First-principles data

compound, space group, system, method, remark, result
Ti-Ir-Sn compound TiIr2Sn, I4/mmm, -, r2SCAN, -, volume 15.7 Å³/atom
scandium indium germanide (Sc4In3Ge), Pmm2, -, r2SCAN, -, states at the Fermi level 0.82 per eV per atom
tantalum vanadium nitride (Ta3V3N10), Amm2, -0.5% biaxial strain in the (001) plane, TM, doubtful, electron effective mass 0.58 m_e
α-PdBi2, C2/m, -, r2SCAN, -, states at the Fermi level per eV per atom of its element (Pd 4d) 0.18; states at the Fermi level per eV per atom of its element (Bi 6s) 0.031; states at the Fermi level per eV per atom of its element (Bi 6p) 0.39